[r²SCAN] Ir3RhSi4Y2 (P-4m2): states at the Fermi level = 0.46 per eV per atom
[rVV10] Mo2SSeTe2 (Pm), in the Ti2SSeTe2 lattice: lowest optical phonon at the zone centre (negative if imaginary) = 91.89 cm⁻¹
[HSE06 + SOC] Cu2MgIn2S5 (Cm), electrons: Seebeck coefficient at 900 K (doping 1e+18 per cm³) = -430 μV/K, Seebeck coefficient at 900 K (doping 1e+19 per cm³) = -238 μV/K, Seebeck coefficient at 900 K (doping 1e+20 per cm³) = -90 μV/K
[r²SCAN] Ba2RhIr3Sn4 (P-4m2): unscreened plasma energy of free electrons = 3.31 eV, least unscreened plasma energy over polarisations = 1.73 eV, lowest plasmon = 11.90 eV, plasmonic quality −ε1/ε2 at 633 nm = 0.12, sunlight absorbed by an opaque piece = 41 %, daylight through a 10 nm film = 30 %